NbMnGe [P-62m, #189] / r2SCAN, harmonic / lowest optical phonon at Γ (negative if imaginary) by r2SCAN 108 cm⁻¹ / highest phonon at Γ without the LO shift by r2SCAN 300 cm⁻¹ / lowest phonon among the waves that double the cell (negative if imaginary) by r2SCAN 75 cm⁻¹ / most imaginary phonon (negative, or 0 if there is none) by r2SCAN 0 cm⁻¹ / top of the phonon spectrum by r2SCAN 331 cm⁻¹ / mean phonon frequency by r2SCAN 194 cm⁻¹